DFT results

Ge3Si3Sn4 (Cm)
functional: r²SCAN+rVV10
unit-cell volume (20 atoms): 520.8 Å³

CuS2Y (Pnma)
functional: PBEsol
cell volume V: 319.6 Å³
number of atoms in the cell: 16

In2Bi (Imma)
functional: r²SCAN
cell volume V: 359.5 Å³
number of atoms in the cell: 12

L10 GaTi
functional: PBE
unit cell volume (Z = 1): 31.66 Å³

Cd2AlNO2 (Cmc21)
functional: SevenNet-l3i5 (machine-learned potential)
cell volume: 344.7 Å³
number of formula units Z: 4
volume per atom: 14.36 Å³

AgBiO5V (P-1)
functional: r²SCAN
unit cell volume: 232.3 Å³
number of atoms in the cell: 16

AuCd4Pb4Pd3 (C222)
functional: PBEsol
cell volume (Z = 2): 517.4 Å³

LaMg2Rh (Cmcm)
functional: r²SCAN
remark: doubtful: it relaxed to a cell whose proportions differ from the given one's by over 8%
cell volume (Z = 4): 369.8 Å³